At the HSE06+D3 level, a 2D sheet of SnHf2S4Se2 [Cm] (1-layer) shows a mean NN distance of 2.543 Å, a distance between the outermost atomic planes of 3.183 Å, an a-axis lattice constant of 3.667 Å and a b of 19.23 Å.
According to r²SCAN+rVV10, C10H22Cl2CuN2O8S2 [P-1] has a formation energy of -0.18 eV per atom.